Computed values

Formula & Symmetry & System & Theory & Minimum optical phonon frequency ω$_{min}$ at the Γ point (imaginary modes negative) [cm^-1] \\
\hline
TaNb2Au6 & R-3m & - & PET-MAD-S 1.6 (machine-learned potential) & 43.49 \\
tetragonal Mn-Fe-Ni compound MnFe$_{2}$Ni & I4/mmm & +2% biaxial strain in the (001) plane, other dimensions held & MEAM (force field) & 158.7 \\
orthorhombic Ca$_{3}$SiO & Imma & -3.6% uniaxial strain along [010] & PET-MAD-S 1.6 (machine-learned potential) & 28.95 \\
monoclinic cobalt zinc silicide (CoZnSi) & P2$_{1}$/m & on the lattice of CoAlSi & r²SCAN & 113.6 \\